Simulation summary

## tetragonal FeWTa$_{2}$ in P4/mmm, No. 123, (110)-layered antiferromagnetic order
hybrid DFT (HSE06) results
remark: doubtful: it includes the strain energy of another functional's geometry
relative energy vs. the run started from ferromagnetic order: 297.6 meV per Fe atom